First-principles data

r2SCAN+U shifted to the HSE06 gap run on cubic Ba2GaUO6 [Fm-3m, No. 225] finished: direct optical absorption onset E_onset at 10 μm⁻¹ = 5.51 eV, direct optical absorption coefficient α at λ = 589 nm = 0.00 per μm, maximum theoretical PV efficiency for a 0.5-micrometer-thick absorber (direct absorption only) = 0.0 %
DFT (r2SCAN) run on cubic Mn2ZrAl [Fm-3m, No. 225] finished: ⟨V_Bader⟩(Mn) = 17.0 Å³, ⟨V_Bader⟩(Zr) = 15.6 Å³, ⟨V_Bader⟩(Al) = 15.0 Å³
r2SCAN with spin–orbit coupling run on tetragonal BaZnTiSe4 [P4/nbm, No. 125], free holes finished: maximum PF/τ at 300 K = 8.3 ×10¹⁰ W/(m K² s), maximum PF/τ at 600 K = 18 ×10¹⁰ W/(m K² s)
r2SCAN+rVV10 run on Pm-3m NdHg(100) on Pmc21 ScAlN2(010) [wurtzite (10-10)] finished: shortest distance across the interface = 2.62 angstrom, interface dipole (ID) = 1.51 eV
r2SCAN+rVV10 run on orthorhombic NaU2Se6 [Immm, No. 71] finished: main component V_zz of the EFG tensor at Na = 0.15 ×10²¹ V/m², η_Q(Na) = 0.94, magnitude of C_Q(Na) = 0.368 MHz, highest Na NQR frequency = 0.209 MHz
DFT (r2SCAN) run on tetragonal YSc2Pt9 [P4/mmm, No. 123], W_{Sc} center, substitution level 1/4 finished: lattice parameter a = 4.014 angstrom, cell parameter along the c axis = 12.02 angstrom, average distance from the dopant site to its 12 nearest neighbors = 2.777 angstrom, per-atom volume change ΔV/V_0 = -0.547 %
DFT (r2SCAN) run on orthorhombic La3BO3N2 [Pnma, No. 62], (101) slab, LaN-terminated, with O beneath, from the bulk band edges finished: surface electron affinity (EA) = 1.98 eV
MACE-MPA-0 (machine-learned potential) run on rhombohedral Zn3Al2S5Se [R3, No. 146], ε_biax = -1% in the (0001) plane finished: ΔE vs. the undeformed cell = 1.424 meV/atom, avg. in-plane stress (+ = tension) = -1.058 GPa
hybrid DFT (HSE06) run on orthorhombic BaPdO2 [Pnma, No. 62] finished: computed bandgap = 3.32 eV
SevenNet-0 (machine-learned potential) run on TaPd8 [I4/mmm] finished: ΔE_f = -0.31 eV/atom
DFT (r2SCAN) run on Sc3Sb2Se [Immm] finished: avg. imaginary dielectric constant from band-to-band transitions (800–2500 nm) = 6.9, average 700–1350 nm optical absorption per particle volume for a small spherical nanoparticle in water = 7.7 μm² per μm³, average 400–700 nm optical absorption per particle volume for a small spherical nanoparticle in water = 13.2 μm² per μm³
DFT (r2SCAN) run on orthorhombic silicon carbide [Pmc21, No. 26] finished: density = 3.20 g/cm³, energy relative to competing phases = 29 meV/atom, cohesive energy = 6.41 eV/atom [observed: SiC (2H wurtzite, P63mc): density 3.2 g/cm³ (single crystal, X-ray density, X-ray diffraction); SiC (phase not stated): cohesive energy 6.15 eV per atom]
r2SCAN+rVV10 run on tetragonal Sr6Bi3O2 [I4/mmm, No. 139] finished: computed bandgap = 0.00 eV
r2SCAN+U run on rhombohedral CoFeScO4 [R3m, No. 160] finished: computed smallest direct gap = 1.38 eV
hybrid DFT (HSE06) run on SrNiTeO6 [P312] finished: ΔE_f = -1.49 eV/atom
DFT (r2SCAN) run on amorphous silicon boron phosphorus oxide (Si0.71B0.23P0.06O1.915) (remark: a learned potential made the glass) finished: ε(0) = 3.789
DFT (r2SCAN) run on orthorhombic La4SiO2 [Cmcm, No. 63] finished: second-order elastic constant C11 = 130 GPa, second-order elastic constant C12 = 52.4 GPa, second-order elastic constant C13 = 55.4 GPa, second-order elastic constant C22 = 124 GPa, second-order elastic constant C23 = 61.8 GPa, second-order elastic constant C33 = 134 GPa
DFT (r2SCAN) run on monoclinic SrAu7In2Si2 [C2/m, No. 12] finished: density of states at the Fermi level = 0.36 per eV per atom
hybrid DFT (HSE06) run on cubic ruthenium diselenide, (110) slab, Se-terminated, with Ru2Se2 beneath, from the bulk band edges finished: surface electron affinity (EA) = 4.56 eV
DFT (r2SCAN) run on EuB6 [Pm-3m], 151Eu Mössbauer spectrum finished: Eu isomer shift δ (vs. EuF3) = -11.4 mm/s, quadrupole coupling eQV_zz at the Eu site = -0.07 mm/s
r2SCAN+rVV10 run on glassy HfO2–Al2O3–ZrO2 (66.7 mol% HfO2, 11.1 mol% Al2O3, 22.2 mol% ZrO2) (remark: a learned potential made the glass) finished: density = 7.820 g/cm³, modulus of elasticity = 154.735 GPa, average cation coordination number = 6.187, mean bond distance = 2.072 angstrom, energy of formation from the elements = -3.626 eV/atom
r2SCAN+rVV10 run on B1 strontium sulphide, (210) slab, terminated by half a plane of SrS, with SrS beneath, from the bulk band edges finished: surface electron affinity (EA) = 2.04 eV
DFT (r2SCAN) run on Nb2NiPd9 [P4/mmm] finished: ⟨V_Bader⟩(Nb) = 12.6 Å³, ⟨V_Bader⟩(Ni) = 12.0 Å³, ⟨V_Bader⟩(Pd) = 15.8 Å³
HSE06 with spin–orbit coupling run on Ruddlesden-Popper Ba4Zr3S10 [I4/mmm, No. 139], mobile electrons finished: maximum PF/τ at 300 K = 6.4 ×10¹⁰ W/(m K² s), maximum PF/τ at 600 K = 13 ×10¹⁰ W/(m K² s), maximum PF/τ at 900 K = 21 ×10¹⁰ W/(m K² s)
DFT (r2SCAN) run on rhombohedral In3Sc2P5 [R-3m, No. 166] finished: average volume per atom = 20.1 Å^3/atom
HISS run on BeCuAgGeSe4 [I-4] finished: hole effective mass (harmonic mean over directions) = 0.327 m_0, alloy formation enthalpy from the I-42m parent compounds BeCu2GeSe4 and BeAg2GeSe4 = 15.01 meV/atom
r2SCAN+rVV10 run on Cm ScAl3N4(010) [wurtzite (11-20)] on Pnnm FeSe2(001) finished: work of separation per unit area = 0.901 J/m², shortest distance across the interface = 1.87 angstrom, interface dipole (ID) = -0.857 eV
DFT (r2SCAN) run on monoclinic Mn2Fe3 [C2/c, No. 15] finished: average QTAIM charge of Mn = 0.21 e, average QTAIM charge of Fe = -0.14 e
DFT (r2SCAN) run on RbNiSe2 [I-4m2] finished: min. optical phonon freq. at Γ (imag. as negative) = 84.66 1/cm
DFT (r2SCAN) run on Sr2Mg [I4/mmm] finished: main component V_zz of the EFG tensor at Sr = -0.13 ×10²¹ V/m², η_Q(Sr) = 0.00, magnitude of C_Q(Sr) = 0.960 MHz, highest Sr NQR frequency = 0.160 MHz, main component V_zz of the EFG tensor at Mg = 0.18 ×10²¹ V/m², η_Q(Mg) = 0.00
DFT (r2SCAN) run on rhombohedral HfW2Mn9 [R-3m, No. 166] finished: main component V_zz of the EFG tensor at Hf = -9.36 ×10²¹ V/m², η_Q(Hf) = 0.81, magnitude of C_Q(Hf) = 763 MHz, highest Hf NQR frequency = 152 MHz, main component V_zz of the EFG tensor at W = 2.14 ×10²¹ V/m², η_Q(W) = 0.43
DFT-PBEsol run on orthorhombic Al3BP3Sb [Pmm2, No. 25], with the lattice vectors of Al3BP3As finished: near-Fermi-level density of states (DOS, window half-width ≈ 0.4 eV) = 0.110 states/eV per atom